DFT results

| formula | symmetry | case | method | result |
|---|---|---|---|---|
| MnIrTe | No. 216 | - | PBEsol | magnetic moment 1.33 μ_B/atom |
| (100) cubic double perovskite barium yttrium tantalate surface | - | O termination above 2 Ba and, on the other side, YTaO4 termination above O | r2SCAN | average surface energy 1.13 J m⁻²; position of filled surface states above the valence band edge 0.66 eV; directionally averaged mean tensile surface stress f 1.6 N/m |
| CaIrBi2 | No. 129 | - | r2SCAN+rVV10 | ratio of absorption cross-section to particle volume for a small sphere suspended in water at wavelengths of 400 to 700 nm 22 μm²/μm³; ratio of absorption cross-section to particle volume for a small sphere suspended in water at wavelengths of 700 to 1350 nm 5.4 μm²/μm³ |
| vanadium(IV) oxide (VO2) | No. 1 | - | r2SCAN+U | elastic stiffness constant C44 99.1 GPa; elastic stiffness constant C55 92.1 GPa; elastic stiffness constant C66 78.7 GPa; elastic stiffness constant C14 7.9 GPa; elastic stiffness constant C15 -12.1 GPa; elastic stiffness constant C16 0.0 GPa |
| BaGa2H6 | R3m | - | r2SCAN+D3(BJ) | lowest zone-centre optic mode frequency (negative when imaginary) -305.7 1/cm |
| Zr6FeGe2 | No. 189 | - | r2SCAN | Re(ε) at 633 nm -0.16; imaginary part of the relative permittivity at 633 nm 20 |
| Cs6CrAs4 | P63mc | - | r2SCAN+rVV10 | nearest-neighbour Cr–As distance 2.29 Å; nearest-neighbour Cs–As distance 3.51 Å |
| BaCoNb2O8 | No. 2 | - | r2SCAN+U | constant-volume specific heat capacity at 298 K 0.439 kJ/(kg K) |